Simulation summary

At the PBEsol level, MgZn4Se2Te3 (space group R3m) shows a lowest zone-center optical phonon frequency (negative if imaginary) of 27.29 cm⁻¹. At the HSE06 level, La on Al's site next to interstitial Cu in alpha-Al2O3 (space group R-3c) (remark: the host may rearrange around La_Al–Cu_i(-1)) shows a metastable E(−1/0) - E_VBM of 6.74 eV and a metastable E_CBM - E(−1/0) of 1.37 eV.